DFT results

Within r2SCAN, Nd2NiPd (space group Pnma) (remark: 4f moments left out) is found to have a total magnetic moment of 0.00 μB per formula unit.
Within r2SCAN, Cd2VO4 (space group C2/m) (remark: another spin order may be lower) is found to have a total magnetic moment of 1.00 μB per formula unit.
MnFe2Co3 (space group Cmmm) was studied in HSE06, where its total magnetic moment equals 15.63 μB per formula unit.
Sr2Ag5Al5 (space group Pmmm) was studied in r2SCAN, where its total magnetic moment equals 0.00 μB per formula unit.
Within r2SCAN, zircon-type ScPO4 is found to have a total magnetic moment of 0.00 μB per formula unit.
Within r2SCAN, TiCoZn (space group Cmcm) is found to have a total magnetic moment of 0.00 μB per formula unit.
Within r2SCAN, Tb2AgSi3 (space group Fmmm) (remark: 4f moments left out) is found to have a total magnetic moment of 0.00 μB per formula unit.
MoO3 (space group P4/nmm) was studied in r2SCAN+U, where its total magnetic moment equals 0.00 μB per formula unit.
RbMnSe2 (space group I-4m2) was studied in r2SCAN, where its total magnetic moment equals 4.0 μB per formula unit.
Na2Ni3Ge4 (space group P-3m1) was studied in r2SCAN+rVV10, where its total magnetic moment equals 0.00 μB per formula unit.
Li6Zn3Ga2WS12 (space group P222) was studied in r2SCAN, where its total magnetic moment equals 0.00 μB per formula unit.
Within r2SCAN+rVV10, CaBi3O4Br3 (space group I4mm) is found to have a total magnetic moment of 0.00 μB per formula unit.
Within r2SCAN+rVV10, K2AgCuO4 (space group Amm2) is found to have a total magnetic moment of 0.00 μB per formula unit.
monoclinic LaTaO4 was studied in r2SCAN+rVV10, where its total magnetic moment equals 0.00 μB per formula unit.
Within r2SCAN, VOF (space group Pmn21) is found to have a total magnetic moment of 2.00 μB per formula unit.
Within HSE06, Fe3Pt6MnNi2 (space group C2/m) (remark: not the ground state) is found to have a total magnetic moment of 18.98 μB per formula unit.
MnCoSe (space group F-43m) was studied in PBEsol (remark: another spin order may be lower), where its total magnetic moment equals 4.00 μB per formula unit.
Sc2WOs4IrB2 (space group P4/mbm) was studied in r2SCAN, where its total magnetic moment equals 0.00 μB per formula unit.
C3H7O3Br (space group P1) was studied in r2SCAN+rVV10, where its total magnetic moment equals 0.00 μB per formula unit.
Within HSE06, TaTi2O6 (space group P42/mnm) is found to have a total magnetic moment of 1.00 μB per formula unit.
Ac2AgPO2 (space group R3m) was studied in r2SCAN, where its total magnetic moment equals 0.00 μB per formula unit.
Within r2SCAN, Y4Cr3O12 (space group R-3) (remark: another spin order may be lower) is found to have a total magnetic moment of 6.00 μB per formula unit.
Within r2SCAN, LiRuAlSi (space group F-43m) is found to have a total magnetic moment of 0.00 μB per formula unit.
MgGe2O5 (space group Cmcm) was studied in HSE06, where its total magnetic moment equals 0.00 μB per formula unit.